Calculated properties

1. AuSbSe [Pc, no. 7]: r2SCAN+rVV10 exfoliation energy normalised by in-plane area 26.2 meV/Å^2, energy cost per atom of exfoliating a layer 163 meV atom⁻¹, work function difference ΔΦ between the two faces of the monolayer 0.48 eV
2. indium telluride In3Te2 [R-3m, no. 166]: r2SCAN density 6.43 g cm⁻³, energy above the convex hull of competing phases 35 meV atom⁻¹, total density of states (TDOS) at E_F 0.33 per eV per atom
3. RhGaSb [F-43m]: r2SCAN (remark: metallic, and in good metals electrons carry most of the heat) bulk modulus divided by modulus of rigidity 4.92, longitudinal speed of sound 4.31 km/s, shear wave velocity 1.72 km/s, mean sound velocity v_m 1.95 km/s, characteristic Debye temperature Θ 217 K, κ_L,min 0.60 W m⁻¹ K⁻¹
4. hafnium disilicide (010) (Cmcm)/Lu2WO6(101) (P2/c) interface: r2SCAN+rVV10 (remark: this method failed a lab check: work of separation) separation work 2.57 J m-2
5. bismuth oxide BiO2 [Pnna, no. 52], Ge_{Bi} center (site 1 of 2), 1-in-16 replacement: vdW-DF-cx (remark: doubtful: it includes the strain energy of another functional's geometry) substitution energy E_sub 0.9 eV
6. MgCN2 [P63/mmc], Si on N's site, in the growth that favours it most: r2SCAN with HSE06 band edges (remark: further charges may be stable) energy of formation for net charge +3 with the electron chemical potential at the VBM 3.23 eV, energy of formation for net charge +2 with the electron chemical potential at the VBM 4.67 eV, energy of formation for net charge +1 with the electron chemical potential at the VBM 6.06 eV, energy of formation for net charge 0 with the electron chemical potential at the VBM 7.72 eV, energy of formation for net charge -1 with the electron chemical potential at the VBM 11.05 eV
7. hafnium disulfide/copper tungsten sulfide vdW heterojunction: r2SCAN+rVV10 with HSE06 band edges (remark: this method failed a lab check: barrier for holes) valence band offset E_v(bottom layer) − E_v(top layer) 0.503 eV
8. MoRhPt6 intermetallic [C2/m, no. 12]: r2SCAN avg. Im ε_inter for λ from 800 to 2500 nm 112
9. lanthanum magnesium titanium oxide La2MgTiO6 [P2_1/c, no. 14], Al_{Mg} center: r2SCAN with HSE06 band edges (remark: further charges may be stable) trap level E_t − E_v (+/0) 4.39 eV, trap depth E_c − E_t (+/0) 0.55 eV
10. P_Si substitutional defect at the Si(111)-SiO2 interface, graded-interface model, impurity sheet density 1.95×10¹⁴ cm⁻²: HSE06 (remark: a nearly equal site gives another shift; energies inside the oxide are probably several eV too high; an idealized interface; this method failed its lab check) energy with respect to the main interfacial site when replacing Si in the silicon interior 0.09 eV, ΔE (substituting for Si in Si atomic layer 3, relative to the main interface site) 0.02 eV, solute energy relative to the main interface site (Si site, second atomic layer on the Si side) 0.00 eV, energy at the Si site in bulk SiO2 relative to the main interface site 4.28 eV
11. rubidium yttrium indium iodide Rb2YInI6 [R3, no. 146]: r2SCAN+rVV10 second-order elastic constant C11 23.8 GPa, second-order elastic constant C12 14.8 GPa, second-order elastic constant C13 12.0 GPa, second-order elastic constant C33 8.3 GPa, second-order elastic constant C44 3.4 GPa, second-order elastic constant C14 -1.9 GPa
12. OsRb2BrCl6 [P-1, no. 2]: HSE06 theoretical minimum direct band gap 0.89 eV